First-principles data

As measured, Pu3Si2 (P4/mbm) has a = 7.506, c = 4.064 Å (tetragonal). Calculations on Pu3Si2 (P4/mbm) with DFT (PBEsol) (remark: doubtful) yield a lattice constant c of 4.025 Å.

Calculations on Y2Ni4AlGe3 (P-4m2) (-1.5% uniaxial strain along [100]) with r2SCAN meta-GGA yield a lattice constant c of 9.946 Å, a density of 6.977 g/cm³, a mean distance to the nearest neighbour of 2.491 Å, a shortest distance from Y to its first shell of neighbours of 3.034 Å, a longest distance from Y to its first shell of neighbours of 3.213 Å and a mean transverse strain of 0.447 %.